DFT results

| Compound | Symmetry | Case | Method | Result |
|---|---|---|---|---|
| α-GeTe | R3m | As on Ge's site | r2SCAN+rVV10 with HSE06 band edges | transition level above valence band (+1/0) 0.58 eV; transition level below conduction band (+1/0) 0.14 eV |
| La2Rh3CuGa4 | P-4m2, tetragonal | - | DFT (r2SCAN) | width of hyperbolic range 0.00 eV; mean interband ε2 from 800 to 2500 nm 39 |